formula & symmetry & method & result \\
\hline
In$_{5}$P$_{3}$As$_{2}$ & R3m & PET-MAD-S 1.6 (machine-learned potential) & cell volume V (hexagonal axes) 803.3 Å³; number of formula units Z 3 \\
W$_{2}$CSe$_{2}$ & R-3m & r2SCAN+D3(BJ)+SOC & cell volume V (hexagonal axes, 15 atoms) 252.8 Å³ \\
Y$_{2}$ScGaN$_{4}$ & C2/m & r2SCAN+D3(BJ) & cell volume V (16 atoms) 199.0 Å³ \\
CrFe$_{3}$As$_{3}$ & Pnma & r2SCAN+rVV10 & cell volume V (28 atoms) 418.3 Å³ \\
ZrNbTiN$_{3}$ & P-3m1 & DFT (PBEsol) & cell volume V 125.9 Å³; number of atoms in the cell 12 \\
Mn$_{3}$FeS$_{6}$ & Pm & HSE06 hybrid DFT & cell volume V 187.6 Å³; number of atoms in the cell 10; volume per atom 18.76 Å³ \\
Mg3Y3ZnSi2 & P-62m & PET-MAD-S 1.6 (machine-learned potential) & cell volume V (9 atoms) 194.8 Å³; volume per atom 21.64 Å³ \\
NaCu$_{3}$S$_{2}$ & R-3m & PET-OMAD-S (machine-learned potential) & cell volume V (hexagonal axes, Z = 3) 290.6 Å³ \\
Ba$_{2}$NiZn$_{3}$Si$_{2}$ & P3m1 & DFT (PBEsol) & cell volume V 175.1 Å³; number of formula units Z 1 \\
Na$_{3}$MnCl$_{5}$ & I4/mcm & HISS & cell volume V (Z = 4) 877.7 Å³ \\
LaCu$_{2}$O$_{4}$ & I4$_{1}$/a & DFT (PBEsol) & cell volume V 331.5 Å³; number of atoms in the cell 28 \\
YAlN$_{2}$ & R-3m & WC & cell volume V (hexagonal axes, Z = 3) 135.5 Å³ \\